First-principles data

- Ta₅Sb₄ (I4/m), (210) facet: r2SCAN meta-GGA (remark: perhaps lowered by a distortion) surface energy 0.98 J/m²
- Y2RhSi2 (C2/m), (20-1) surface: r2SCAN meta-GGA surface energy 1.10 J/m²
- alpha-Na₂MgPb, (101̄0) facet, top layer a half-occupied layer of Mg, then Na₂Pb: r2SCAN meta-GGA surface energy 0.46 J/m²
- Zr₅W₃Re₄Si₆ (Amm2), (101) facet: r2SCAN meta-GGA surface energy 2.57 J/m²
- CoNi₃Cu₂ (P3̄m1), (0001) facet, 12.2 Å thin film: r2SCAN meta-GGA surface energy 2.30 J/m²
- WO3 (P63), (10-10) surface: r2SCAN meta-GGA surface energy 0.61 J/m²
- WRuO₄ (Cmmm), (100) facet, 6.8 Å thin film: r2SCAN meta-GGA surface energy 1.43 J/m²
- Sc₃AlO (Pm3̄m), (111) facet: r2SCAN meta-GGA surface energy 1.44 J/m²
- AgCd (Pm3̄m), (221) facet: r2SCAN meta-GGA surface energy 0.93 J/m²
- ordered Hg₀.₇₅Cd₀.₂₅S (I4̄2m), (101) facet, top layer a half-occupied layer of Hg, then S, Hg, S and Cd: r2SCAN+rVV10 surface energy 0.45 J/m²
- CaFeSbO₅ (C2/c), (110) facet: r2SCAN+U surface energy 1.20 J/m²
- Na3As (P63/mmc), (10-11) surface, ending in Na over 2 Na: r2SCAN meta-GGA surface energy 0.43 J/m²
- Tl₈HfTi₇W₈O₄₀F₈ (Cm), (100) facet: r2SCAN meta-GGA (remark: perhaps lowered by a distortion) surface energy 0.77 J/m²
- β-molybdenum digermanide, (101) facet: r2SCAN meta-GGA surface energy 1.64 J/m²
- Mg2Nb5O9 (P4/mmm), (101) surface: r2SCAN meta-GGA (remark: perhaps lowered by a distortion) surface energy 0.49 J/m²
- 2H-silver gallate, (213̄0) facet, top layer AgO₂, then 2 Ga: r2SCAN meta-GGA surface energy 1.04 J/m²